Calculations on Ru7Pt (#123) with WC yield a unit cell volume (Z = 1) of 109.1 Å³.
Calculations on Al5P3NSb (R3m) with DFT-PBEsol yield a unit cell volume (hexagonal axes) of 592.5 Å³ and a number of formula units Z of 3.
Calculations on MoSiC2 (#186) with DFT-PBEsol yield a unit cell volume of 91.85 Å³ and a number of formula units Z of 2.
With r²SCAN+rVV10, we obtain for Mn6Al5Si6 (I4/mmm) a unit cell volume (34 atoms) of 400.2 Å³.
Calculations on GaAl2 (#164) with SevenNet-l3i5 (machine-learned potential) (remark: doubtful: it relaxed to a cell whose proportions differ from the given one's by over 8%) yield a unit cell volume of 51.82 Å³ and a number of atoms in the cell of 3.
With SevenNet-0 (machine-learned potential), we obtain for Ti3VCr2N6 (#12) a unit cell volume of 217.8 Å³, a number of atoms in the cell of 24 and a volume per atom of 9.073 Å³.
With DFT-PBEsol, we obtain for ScLuAl2O6 (P21/c) a unit cell volume of 218.7 Å³ and a number of atoms in the cell of 20.
With DFT-HSE06, we obtain for Sr2AgO2Br (#166) a unit cell volume (hexagonal axes, 18 atoms) of 419.2 Å³.